Computed values

With PBEsol, we obtain for ZrCo2P2 [P-3m1] (remark: doubtful: the average over energy may be far from the value at the Fermi level itself, and can even change the other way) a density of states N(E) averaged over approximately E_F ± 0.2 eV of 0.811 states/eV per atom.